Simulation summary

Q: What does r2SCAN give for the 99Ru Mössbauer spectrum of Ba3AgRu2O9 (space group P-3m1)?
A: The isomer shift against Ru metal (Ru) is 0.07 mm/s, the quadrupole coupling (Ru) is 0.08 mm/s, the field gradient Vzz (Ru) is 1.02 ×10²¹ V/m² and the field gradient's asymmetry (Ru) is 0.00.

Task: estimate the MACE-MPA-0 (machine-learned potential) result for tetragonal BaPdSnSi$_{2}$ (space group I4mm, #107) (remark: without LO-TO splitting).
Answer: highest zone-center phonon frequency 260 cm-1

Q: What does r2SCAN give for Hf4WC5 (space group P63/mmc)?
A: The density is 13.32 g/cm³, the energy above competing phases is 18 meV/atom, the cohesive energy is 8.03 eV/atom and the states at Fermi level is 0.08 per eV per atom.

Q: What does rVV10 give for fluorite-type strontium dichloride?
A: The lowest optical phonon at the zone centre (negative if imaginary) is 144.2 cm⁻¹.

Q: What does r²SCAN+U and HSE06 give for triclinic YFeW$_{2}$O$_{8}$ (space group P-1, #2)?
A: The electronic permittivity is 4.94, the ionic permittivity is 15.9, the refractive index is 2.22, the birefringence is 0.205, the reflectance below the gap is 0.144 and the electronic polarisability is 19.5 Å³ per formula unit.

Task: estimate the r2SCAN result for MgNiIrSn (space group I-4m2).
Answer: field gradient Vzz (Mg) -0.66 ×10²¹ V/m², field gradient's asymmetry (Mg) 0.00, quadrupole coupling size (Mg) 3.19 MHz, highest NQR line (Mg) 0.958 MHz, field gradient Vzz (Ni) -0.72 ×10²¹ V/m² and field gradient's asymmetry (Ni) 0.00

Q: What does HSE06 give for triclinic C$_{14}$H$_{18}$N$_{4}$O$_{12}$Zn (space group P-1, #2)?
A: The calculated least direct gap is 3.94 eV and the calculated band gap with spin-orbit coupling is 3.83 eV.

Task: estimate the r2SCAN result for trigonal Sc$_{4}$CSb$_{2}$N (space group P-3m1, #164).
Answer: resistivity times mean free path along worst axis 53.9 ×10⁻¹⁶ Ω m²

Task: estimate the r2SCAN result for MgHgO2 (space group R-3m).
Answer: mean Bader basin volume (Mg) 4.8 Å³, mean Bader basin volume (Hg) 20.1 Å³ and mean Bader basin volume (O) 14.2 Å³

Task: estimate the r²SCAN+rVV10 result for monoclinic BaLa$_{5}$Sb$_{6}$ (space group C2/m, #12).
Answer: elastic constant (C11) 81.5 GPa, elastic constant (C12) 29.7 GPa, elastic constant (C13) 42.8 GPa, elastic constant (C22) 82.8 GPa, elastic constant (C23) 42.7 GPa and elastic constant (C33) 68.9 GPa

Q: What does r²SCAN+rVV10 give for La4P2Cl3 (space group P-3m1)?
A: The plasma frequency is 3.10 eV, the rms Fermi velocity is 4.78 ×10⁵ m/s, the resistivity times mean free path is 26.5 ×10⁻¹⁶ Ω m², the lowest plasma frequency is 0.14 eV, the highest plasma frequency is 3.79 eV and the resistivity times mean free path along best axis is 17.7 ×10⁻¹⁶ Ω m².

Q: What does r2SCAN give for the (10-12) facet of trigonal Ce$_{2}$HfN$_{3}$ (space group P-3m1, #164) (remark: on (10−12), with the saddle 0.18 eV below the gas)?
A: The barrier to splitting gaseous NH3 in r2SCAN is 0.00 eV.

Task: estimate the r2SCAN result for tetragonal CsSrP (space group P4/nmm, #129).
Answer: lowest optical phonon at the zone centre (negative if imaginary) 33.40 cm⁻¹

Task: estimate the r2SCAN result for tetragonal YBi(AsO$_{4}$)$_{2}$ (space group I-4m2, #119).
Answer: static dielectric constant 16.3

Q: What does r2SCAN give for tetragonal Ti$_{3}$PtO (space group I4/mcm, #140)?
A: The unscreened plasma energy of free electrons is 3.08 eV, the least unscreened plasma energy over polarisations is 2.57 eV, the lowest plasmon is 9.09 eV, the plasmonic quality −ε1/ε2 at 633 nm is 0.12, the sunlight absorbed by an opaque piece is 43 % and the daylight through a 10 nm film is 28 %.

Q: What does r²SCAN+rVV10 with HSE06 band edges give for a hexagonal WN(10-10)/cubic CaSe(100) stack (remark: this method failed a lab check: a barrier's change between two metals on one substrate)?
A: The electron barrier is 1.76 eV and the hole barrier is 1.09 eV.

Q: What does r²SCAN+rVV10 give for the fcc Pd(111)/fcc Rh(111) interface?
A: The work of separation is 4.34 J/m², the shortest distance across is 2.71 Å and the contact potential is 0.168 eV.

Q: What does r2SCAN give for monoclinic Li$_{2}$La$_{3}$Pb$_{4}$ (space group C2/m, #12)?
A: The reflectance (450 nm) is 51 %, the reflectance (550 nm) is 48 %, the reflectance (633 nm) is 49 % and the reflectance (650 nm) is 49 %.

Q: What does r²SCAN + spin-orbit coupling give for orthorhombic hafnium pentatelluride (space group Cmcm, #63) (remark: The undoped crystal's own electrons and holes change the coefficient by 10 μV/K or more up to 10¹⁹ per cm³ at 300 K, up to 10²⁰ at 600 K and up to 10²⁰ at 900 K, and the second set's often at heavier doping and lower temperature too. Those values, of which some even have their sign reversed, hang on the gap, and on giving electrons and holes the same relaxation time. r2SCAN can close a real gap. HSE06 gives these bands a gap of 0.06 eV)?
A: The undoped conductivity over relaxation time (a, 300 K) is 4.5 ×10¹⁸ per Ω m s, the undoped conductivity over relaxation time (a, 600 K) is 16 ×10¹⁸ per Ω m s, the undoped conductivity over relaxation time (a, 900 K) is 33 ×10¹⁸ per Ω m s, the undoped conductivity over relaxation time (b, 300 K) is 0.089 ×10¹⁸ per Ω m s, the undoped conductivity over relaxation time (b, 600 K) is 0.33 ×10¹⁸ per Ω m s and the undoped conductivity over relaxation time (b, 900 K) is 0.68 ×10¹⁸ per Ω m s.

Q: What does r²SCAN+rVV10 give for I41/amd YSi2(001) on Fm-3m TaN(100)?
A: The work of separation is 1.85 J/m², the shortest distance across is 2.32 Å and the contact potential is 1.43 eV.

Task: estimate the r2SCAN result for Cu2MgV2O8 (space group C2/m).
Answer: energy above hull 27 meV/atom, cohesive energy 5.27 eV/atom and density 4.35 g/cm³

Q: What does HSE06 + spin-orbit coupling give for electrons in rock-salt LuBi (space group Fm-3m)?
A: The Seebeck coefficient at 900 K (doping 1e+18 per cm³) is -19 μV/K, the Seebeck coefficient at 900 K (doping 1e+19 per cm³) is -19 μV/K, the Seebeck coefficient at 900 K (doping 1e+20 per cm³) is -20 μV/K and the Seebeck coefficient at 900 K (doping 1e+21 per cm³) is -23 μV/K.

Task: estimate the r²SCAN shifted to the HSE06 gap result for orthorhombic SrYAgS$_{3}$ (space group Pnma, #62).
Answer: calculated onset above band gap 0.20 eV, onset of direct absorption at 10 per μm 3.65 eV, direct absorption at 589 nm 0.00 per μm and efficiency of an ideal solar cell 0.5 μm thick by direct absorption 8.1 %

Task: estimate the r²SCAN+rVV10 result for KGe2Cl5 (space group I4/mcm).
Answer: volume 25.4 Å³/atom